Task: estimate the PBEsol+D3(BJ) result for AsBeNa (No. 194).
Answer: enthalpy of formation -0.37 eV per atom

Task: estimate the OFR2 result for CeNiAs (P63/mmc).
Answer: enthalpy of formation -1.08 eV per atom

Task: estimate the WC result for Zr3TiS8 (Cmmm) (remark: doubtful: it includes the strain energy of another functional's geometry).
Answer: enthalpy of formation -1.42 eV per atom

Q: What does r2SCAN+U give for FeNa2O4Pd (No. 10)?
A: The enthalpy of formation is -1.42 eV per atom.